Calculated properties

NaLaTc2O6 (Pmn21)
functional: DFT (r2SCAN)
net magnetic moment per formula unit: 0.00 μB

K₄BeAs₂ (R3̄m)
functional: r2SCAN+rVV10
net magnetic moment per formula unit: 0.00 μB

MnV2S6 (C2/m)
functional: HSE06+D3(BJ)
remark: doubtful
net magnetic moment per formula unit: 0.58 μB

NiPtCuAl (F4̄3m)
functional: DFT (r2SCAN)
net magnetic moment per formula unit: 0.21 μB

CuMn₂InO₄ (P3̄m1)
functional: r2SCAN+U
net magnetic moment per formula unit: 0.00 μB

Sr₂RuPbO₆ (P4/mmm)
functional: DFT (r2SCAN)
remark: another spin order may be lower
net magnetic moment per formula unit: 2.80 μB

Rb₂InCrF₆ (Fm3̄m)
functional: DFT (r2SCAN)
net magnetic moment per formula unit: 0.00 μB

Cr₂Ni₉Rh (P4/mmm)
functional: DFT (r2SCAN)
net magnetic moment per formula unit: 12.61 μB

LiLa₂HO₃ (Immm)
functional: r2SCAN+rVV10
net magnetic moment per formula unit: 0.00 μB

ThNF (F4̄3m)
functional: DFT (r2SCAN)
net magnetic moment per formula unit: 0.00 μB

Cs₁₅Bi(PO₄)₄Se₄ (P1)
functional: DFT (r2SCAN)
net magnetic moment per formula unit: 0.00 μB

CoPtCu (Imm2)
functional: DFT-PBEsol
remark: another spin order may be lower
net magnetic moment per formula unit: 2.13 μB

In(SO₄)(OH) (Cc)
functional: DFT (r2SCAN)
net magnetic moment per formula unit: 0.00 μB

AlHfO₂(BO₃) (P1̄)
functional: DFT (r2SCAN)
net magnetic moment per formula unit: 0.00 μB

TaTe₄ (P4/mcc)
functional: DFT (r2SCAN)
net magnetic moment per formula unit: 0.00 μB

Mo₉Ge (P1̄)
functional: DFT (r2SCAN)
net magnetic moment per formula unit: 0.00 μB

Tl₂Cd₂Te₃ (Imm2)
functional: r2SCAN+rVV10
net magnetic moment per formula unit: 0.00 μB

CoB (Pnma)
functional: rev-vdW-DF2
net magnetic moment per formula unit: 0.00 μB

BaZnO (P4/nmm)
functional: DFT (r2SCAN)
net magnetic moment per formula unit: 0.00 μB

NaHf₄N₅ (Immm)
functional: DFT (r2SCAN)
net magnetic moment per formula unit: 0.00 μB

UB4 (P4/mbm)
functional: r2SCAN+D3
remark: in its own antiferromagnetic order
net magnetic moment per formula unit: 0.00 μB

Fe₃Al (I4/mmm)
functional: DFT-PBEsol
net magnetic moment per formula unit: 5.75 μB

Cr₂MnO₄ (Fd3̄m)
functional: DFT-PBEsol
remark: not the ground state
net magnetic moment per formula unit: 11.00 μB

SrBi₂O₆ (P3̄1m)
functional: DFT (r2SCAN)
net magnetic moment per formula unit: 0.00 μB

Ti₄CN₂ (Cmcm)
functional: DFT (r2SCAN)
net magnetic moment per formula unit: 0.00 μB

LiGaUCl₆ (P3̄1c)
functional: r2SCAN+U
net magnetic moment per formula unit: 2.00 μB

GaGe₂Si₁₅Te₂ (C2/m)
functional: r2SCAN+D4
net magnetic moment per formula unit: 0.00 μB

Ba2SrMnO6 (Fm-3m)
functional: DFT (r2SCAN)
remark: another spin order may be lower
net magnetic moment per formula unit: 1.0 μB

MnFe₃Co₃Pt (P4mm)
functional: hybrid DFT (HSE06)
remark: not the ground state; doubtful: it relaxed to a cell whose proportions differ from the given one's by over 8%
net magnetic moment per formula unit: 19.81 μB

Hf₃Te₂ (I4/mmm)
functional: DFT-PBE
net magnetic moment per formula unit: 0.00 μB

CaIn(OH)S₂ (R3̄m)
functional: HSE06+D3
net magnetic moment per formula unit: 0.00 μB

Y₅Ga₃ (P6₃/mcm)
functional: DFT (r2SCAN)
net magnetic moment per formula unit: 0.89 μB